CdHf3N4 in Pm-3m, cubic; LDA; volume of the conventional unit cell (Z = 1) 91.77 Å³
stillwellite-type lead borophosphate; HSE06; volume of the conventional unit cell (Z = 3) 287.3 Å³; volume per atom 11.97 Å³
BaGeC in Cmcm, orthorhombic; r2SCAN; volume of the conventional unit cell 1189 Å³; number of atoms in the cell 48
Pt3AgAu in P1; r2SCAN; volume of the conventional unit cell (15 atoms) 240.2 Å³
CaPbTi2O6 in P4/mmm, tetragonal; HSE06; volume of the conventional unit cell (Z = 1) 117.2 Å³
CdHg4Se3Te2 in Cm, monoclinic; r2SCAN; volume of the conventional unit cell (20 atoms) 634.8 Å³
RbCuO in I4/mmm; r2SCAN+U+rVV10; volume of the conventional unit cell (24 atoms) 508.8 Å³; volume per atom 21.20 Å³
Hf3TiCr2Si4 in Amm2, orthorhombic; PBEsol; volume of the conventional unit cell 304.3 Å³; number of atoms in the cell 20